First-principles data

Compound, Space group, Functional, Remark, Result
magnesium cobalt aluminum selenide MgCo2AlSe4, I-4, r²SCAN, -, unit cell volume (16 atoms) 364.6 Å³
CaB2C14, Pm, r²SCAN, -, unit cell volume (Z = 1) 175.3 Å³; volume per atom 10.31 Å³
nickel oxide Ni3O4, Cmmm, r²SCAN, -, unit cell volume (14 atoms) 136.6 Å³
MgCd2PbSSe3, Pm, HSE06, -, unit cell volume (8 atoms) 232.9 Å³; volume per atom 29.11 Å³
Ca-Mg-Bi compound CaMg2Bi2, P-3m1, revTPSS, -, unit cell volume (5 atoms) 149.9 Å³; volume per atom 29.98 Å³
Sr-Pt-Au-In compound SrPtAuIn, R3m, r2SCAN-L, -, "unit cell volume (hexagonal axes, 12 atoms) 299.3 Å³; volume per atom 24.94 Å³"
tantalum nickel phosphide Ta2Ni3P4, Cmce, PBE, -, unit cell volume (36 atoms) 466.9 Å³
Ir-Au compound Ir2Au, Fd-3m, r2SCAN-L, -, unit cell volume (24 atoms) 405.1 Å³
AlNbO4, F-43m, SCAN, -, unit cell volume 572.4 Å³; number of atoms in the cell 24
RhCo, Pm-3m, PET-OMat-S (machine-learned potential), not the ground state, unit cell volume (Z = 1) 26.10 Å³
radium yttrium oxide Ra2Y2O5, Pbam, r²SCAN, -, unit cell volume 335.3 Å³; number of atoms in the cell 18; volume per atom 18.63 Å³
Ba7Cu16AlO16, I-42m, PBEsol, -, unit cell volume 1216 Å³; number of formula units Z 2
Sc-Pd-Hg compound Sc3Pd2Hg, P4/mmm, BEEF-vdW, -, unit cell volume (Z = 1) 118.5 Å³
K2Mg2SbBi, P21/m, r²SCAN, -, unit cell volume (12 atoms) 393.0 Å³
Sc6As4TeS, C2/m, LDA, -, unit cell volume 468.7 Å³; number of formula units Z 2; volume per atom 19.53 Å³
rock-salt CaSe, Fm-3m, SCAN, -, unit cell volume (Z = 4) 208.1 Å³